Computed values

When lutetium orthoniobate (LuNbO4) (I41/amd, No. 141) is calculated with DFT (PBEsol), the unit cell volume (Z = 4) is 334.1 Å³ and the volume per atom is 13.92 Å³. We ran BEEF-vdW on Pd2AgCu3 (P4/mmm, No. 123) and found that its unit cell volume is 87.09 Å³ and its number of atoms in the cell is 6. When CoPd (Cmmm, No. 65) is calculated with SevenNet-l3i5 (machine-learned potential), the unit cell volume (Z = 8) is 213.6 Å³. When La2CuGeAl6 (P4mm, No. 99) is calculated with DFT (PBEsol), the unit cell volume (Z = 1) is 197.4 Å³.